DFT results

Sc5PtIn4 [P4/mmm, no. 123] by DFT-r2SCAN → energy above hull 35 meV/atom, cohesive energy 4.24 eV/atom, states at Fermi level 0.59 per eV per atom, unenhanced Sommerfeld coefficient 13.8 mJ/(mol K²), density 6.79 g/cm³, formation energy with spin-orbit coupling -0.695 eV/atom
C4H13NO6P2Zn [P-1, no. 2] by r²SCAN+rVV10 → vibrational entropy (50 K) 30 J/(mol K), vibrational entropy (100 K) 89 J/(mol K), vibrational entropy (200 K) 200 J/(mol K), vibrational entropy (298 K) 297 J/(mol K), vibrational entropy (600 K) 543 J/(mol K), vibrational entropy (1000 K) 786 J/(mol K)
glassy Hf0.72Sr0.28OxNy (N/(N+O) = 0.18) by r²SCAN+rVV10 (remark: a learned potential made the glass) → vibrational entropy at 300 K 2.73 k_B per atom, zero-point energy 62.2 meV/atom
K3BiTe3 [P213, no. 198] by r²SCAN+rVV10, harmonic, at constant volume → harmonic heat capacity at 298 K by r2SCAN 171.5 J/(mol K)
CaY3Mn4O12 [Pm, no. 6] by r²SCAN+U → energy above hull 2 meV/atom, states at Fermi level 0.07 per eV per atom, unenhanced Sommerfeld coefficient 3.4 mJ/(mol K²), density 5.39 g/cm³
1T-titanium(II) chloride (TiCl2) by harmonic phonons (r²SCAN+rVV10, with PBEsol+U's Born charges) → harmonic heat capacity at 298 K by r2SCAN 68.7 J/(mol K) [measured: heat capacity 69.8 J/(mol K) (298.15 K)]
Ni3GeS4 [Fmm2] by PBEsol+DMFT → electronic heat capacity coefficient γ 23.032 mJ/(mol K²)
Ir3Ge2P2 [P21/c] by DFT-r2SCAN → energy above hull 96 meV/atom, cohesive energy 5.58 eV/atom, states at Fermi level 0.35 per eV per atom, unenhanced Sommerfeld coefficient 5.74 mJ/(mol K²), density 11.21 g/cm³, formation energy with spin-orbit coupling -0.437 eV/atom
SnTe2Se6 [C2/m, no. 12] by r²SCAN+rVV10 → vibrational entropy (50 K) 60.3 J/(mol K), vibrational entropy (100 K) 156.6 J/(mol K), vibrational entropy (200 K) 290.7 J/(mol K), vibrational entropy (298 K) 376.2 J/(mol K), vibrational entropy (600 K) 530.1 J/(mol K), vibrational entropy (1000 K) 644.4 J/(mol K)
HfRh4Zn2Sn [P4/mmm, no. 123] by DFT-r2SCAN → energy above hull 0.0 meV/atom, cohesive energy 5.03 eV/atom, states at Fermi level 0.19 per eV per atom, unenhanced Sommerfeld coefficient 3.68 mJ/(mol K²), density 11.62 g/cm³, formation energy with spin-orbit coupling -0.734 eV/atom
La3Rh2Si4 [C2/m, no. 12] by DFT-r2SCAN → energy above hull 53 meV/atom, cohesive energy 5.55 eV/atom, states at Fermi level 0.63 per eV per atom, unenhanced Sommerfeld coefficient 13.32 mJ/(mol K²), density 6.19 g/cm³
Mg2HfTi [R3m, no. 160] by DFT-r2SCAN → energy above hull 84 meV/atom, cohesive energy 3.54 eV/atom, states at Fermi level 0.49 per eV per atom, unenhanced Sommerfeld coefficient 4.60 mJ/(mol K²), density 5.41 g/cm³, formation energy with spin-orbit coupling 0.074 eV/atom
V6RhIr [Pm-3] by DFT-r2SCAN → energy above hull 1 meV/atom, cohesive energy 5.54 eV/atom, states at Fermi level 0.48 per eV per atom, unenhanced Sommerfeld coefficient 9.04 mJ/(mol K²), density 9.30 g/cm³, formation energy with spin-orbit coupling -0.468 eV/atom
Bi2MgCrO6 [P-1] by r²SCAN+U → energy above hull 89 meV/atom, states at Fermi level 0.07 per eV per atom, unenhanced Sommerfeld coefficient 1.6 mJ/(mol K²), density 8.35 g/cm³, formation energy with spin-orbit coupling -1.779 eV/atom
Zn2SnSiN4 [I-4], element: Sn by harmonic phonons in HSE06 (as a correction to r²SCAN's) → ratio of the lowest phonon gap's upper edge to its lower (1 if there is no gap) by HSE06 1.33, zero-point energy by HSE06 80.7 meV per atom, vibrational entropy at 298 K by HSE06 132.8 J/(mol K), harmonic heat capacity at 298 K by HSE06 137.6 J/(mol K), mean frequency of Sn's vibrations by HSE06 199 cm⁻¹, mean force constant of Sn by HSE06 404 N/m
ZrTiNi [P4/nmm, no. 129], same cell size and shape as ZrTiPd by PBEsol+DMFT → electronic heat capacity coefficient γ 12.162 mJ/(mol K²)
Sc4Bi2AsSe [P2/m, no. 10] by DFT-r2SCAN → energy above hull 52 meV/atom, cohesive energy 4.52 eV/atom, states at Fermi level 0.35 per eV per atom, unenhanced Sommerfeld coefficient 6.64 mJ/(mol K²), density 6.61 g/cm³, formation energy with spin-orbit coupling -1.246 eV/atom
TiTaGe [P-62m, no. 189] by PBEsol+DMFT → electronic heat capacity coefficient γ 4.317 mJ/(mol K²)
LiNbWO6 [R3, no. 146] by r²SCAN, harmonic → ratio of the lowest phonon gap's upper edge to its lower (1 if there is no gap) by r2SCAN 1.25, zero-point energy by r2SCAN 72.1 meV per atom, vibrational entropy at 298 K by r2SCAN 161.1 J/(mol K)
V2W [P-3m1] by DFT-r2SCAN → energy above hull 0.0 meV/atom, cohesive energy 5.83 eV/atom, states at Fermi level 1.12 per eV per atom, unenhanced Sommerfeld coefficient 7.95 mJ/(mol K²), density 11.18 g/cm³, formation energy with spin-orbit coupling -0.051 eV/atom
VPd9Cu2 [P4/mmm, no. 123] by DFT-r2SCAN → energy above hull 25 meV/atom, cohesive energy 4.25 eV/atom, states at Fermi level 1.05 per eV per atom, unenhanced Sommerfeld coefficient 29.6 mJ/(mol K²), density 11.01 g/cm³
Pd3GaSn [P21/m] by DFT-r2SCAN → energy above hull 80 meV/atom, cohesive energy 4.19 eV/atom, states at Fermi level 0.28 per eV per atom, unenhanced Sommerfeld coefficient 3.35 mJ/(mol K²), density 10.32 g/cm³, formation energy with spin-orbit coupling -0.503 eV/atom
La6Zn2Al [Immm] by DFT-r2SCAN → energy above hull 67 meV/atom, cohesive energy 3.55 eV/atom, states at Fermi level 1.29 per eV per atom, unenhanced Sommerfeld coefficient 27.27 mJ/(mol K²), density 5.91 g/cm³
niobium monoarsenide (NbAs) [P-6m2, no. 187] by DFT-r2SCAN → vibrational entropy (50 K) 2.6 J/(mol K), vibrational entropy (100 K) 13.6 J/(mol K), vibrational entropy (200 K) 37.6 J/(mol K), vibrational entropy (298 K) 55.0 J/(mol K), vibrational entropy (600 K) 88.4 J/(mol K), vibrational entropy (1000 K) 113.4 J/(mol K)
Sc2Fe2Al [Immm] by PBEsol+DMFT → electronic heat capacity coefficient γ 33.170 mJ/(mol K²)
V2WAl [Ama2, no. 40] by DFT-r2SCAN → cohesive energy 5.40 eV/atom, states at Fermi level 0.91 per eV per atom, unenhanced Sommerfeld coefficient 8.64 mJ/(mol K²), density 9.11 g/cm³, formation energy with spin-orbit coupling -0.162 eV/atom
Ca4Pd3Cu [Pmm2] by DFT-r2SCAN → energy above hull 18 meV/atom, cohesive energy 3.62 eV/atom, states at Fermi level 0.36 per eV per atom, unenhanced Sommerfeld coefficient 6.72 mJ/(mol K²), density 4.83 g/cm³
SrZr3O4F6 [Fm-3m, no. 225] by DFT-r2SCAN → isochoric heat capacity (50 K) 36 J/(mol K), isochoric heat capacity (100 K) 113 J/(mol K), isochoric heat capacity (200 K) 225 J/(mol K), isochoric heat capacity (298 K) 279 J/(mol K), isochoric heat capacity (600 K) 329 J/(mol K), isochoric heat capacity (1000 K) 342 J/(mol K)
Ni5Ga2Al [Cmmm] by DFT-r2SCAN → energy above hull 13 meV/atom, cohesive energy 4.48 eV/atom, states at Fermi level 0.46 per eV per atom, unenhanced Sommerfeld coefficient 8.64 mJ/(mol K²), density 8.35 g/cm³
In2Sn2Bi [I4/mmm, no. 139] by r²SCAN+rVV10 → energy above hull 117 meV/atom, cohesive energy 2.85 eV/atom, states at Fermi level 0.46 per eV per atom, unenhanced Sommerfeld coefficient 5.35 mJ/(mol K²), density 8.16 g/cm³, formation energy with spin-orbit coupling 0.108 eV/atom
Zr2IrPt [Amm2] by DFT-r2SCAN → energy above hull 11 meV/atom, cohesive energy 7.12 eV/atom, states at Fermi level 0.74 per eV per atom, unenhanced Sommerfeld coefficient 6.92 mJ/(mol K²), density 12.62 g/cm³, formation energy with spin-orbit coupling -1.070 eV/atom
Ba3In2MoO9 [Immm, no. 71] by DFT-r2SCAN → isochoric heat capacity (50 K) 78 J/(mol K), isochoric heat capacity (100 K) 170 J/(mol K), isochoric heat capacity (200 K) 266 J/(mol K), isochoric heat capacity (298 K) 310 J/(mol K), isochoric heat capacity (600 K) 354 J/(mol K), isochoric heat capacity (1000 K) 366 J/(mol K)